DFT results

W3ReFe8 in P3m1 by PBE (remark: doubtful) -> unit cell volume (12 atoms) 145.3 Å³